PET-MAD-S 1.6 (machine-learned potential) predicts that MgCdS2 (space group R-3m) has a conventional cell volume (hexagonal axes) of 227.6 Å³, a number of formula units Z of 3 and a volume per atom of 18.96 Å³.
PBEsol predicts that YCu4Zn2 (space group I4/mmm) has a cell volume V (14 atoms) of 198.3 Å³.
r2SCAN+rVV10 gives Na3SnBi2 (space group Cmcm) a cell volume V (Z = 4) of 648.0 Å³.
PBE0 gives LuZn2Hf2F15 (space group C222) a conventional cell volume (80 atoms) of 1410 Å³.
PBEsol predicts that Ta2NbTiN4 (space group Pmm2) has a unit cell volume (Z = 1) of 82.95 Å³.
r2SCAN+rVV10 gives KSi2N3 (space group Imm2) a unit-cell volume (12 atoms) of 133.4 Å³.
MS2 predicts that HgF2 (space group Fm-3m) has a unit cell volume of 171.0 Å³ and a number of atoms in the cell of 12.
r2SCAN gives Cs2RbAu3As2 (space group R-3m) a volume of the conventional unit cell (hexagonal axes, Z = 3) of 799.4 Å³.
r2SCAN+D3(BJ) predicts that CrB-type YGe (space group Cmcm) has a unit cell volume of 179.0 Å³ and a number of formula units Z of 4.
PBEsol predicts that YLuAl2O6 (space group P4/mmm) has a cell volume V of 98.41 Å³ and a number of formula units Z of 1.
r2SCAN+rVV10 gives Hf2Sn2PtS10 (space group P-3m1) a cell volume of 328.7 Å³ and a number of atoms in the cell of 15.
r2SCAN gives SnMo6Se8 Chevrel phase a cell volume (hexagonal axes) of 958.5 Å³, a number of atoms in the cell of 45 and a volume per atom of 21.30 Å³.
PBEsol predicts that AgHgInTe3 (space group Cc) has a unit cell volume of 805.8 Å³ and a number of formula units Z of 4.
r2SCAN gives Ag3Cu3Pt (space group Cmcm) a cell volume V of 407.4 Å³ and a number of formula units Z of 4.
r2SCAN+U gives NiMn2O6 (space group P-31m) a volume of the unit cell of 97.83 Å³ and a number of formula units Z of 1.
r2SCAN predicts that La2Pd3ZnSb4 (space group P-4m2) has a unit-cell volume (10 atoms) of 231.2 Å³.
SevenNet-0 (machine-learned potential) gives InGa2N3 (space group Cmc2_1) a volume of the conventional unit cell of 312.0 Å³, a number of formula units Z of 4 and a volume per atom of 13.00 Å³.
r2SCAN+rVV10 predicts that NiZn5 (space group P-62m) has a unit cell volume (6 atoms) of 77.10 Å³.
HSE06 predicts that Cu2CdSiSe2S2 (space group C2) has a unit cell volume (Z = 2) of 336.2 Å³.
r2SCAN predicts that Sr5CuIr4O18 (space group P1) has a volume of the unit cell (Z = 1) of 398.2 Å³.
PBEsol predicts that GeSi5 (space group P2/c) has a unit-cell volume (Z = 2) of 246.5 Å³.
LDA gives Zn2MoO4(SeO3) (space group P21) a cell volume V of 287.3 Å³ and a number of atoms in the cell of 22.
SevenNet-l3i5 (machine-learned potential) predicts that ordered SrZr0.5Ti0.5O3 (space group Pmm2) has a unit-cell volume (10 atoms) of 135.8 Å³.
r2SCAN+D3(BJ)-ATM predicts that ZrTiMoPd (space group F-43m) has a volume of the unit cell of 267.6 Å³ and a number of atoms in the cell of 16.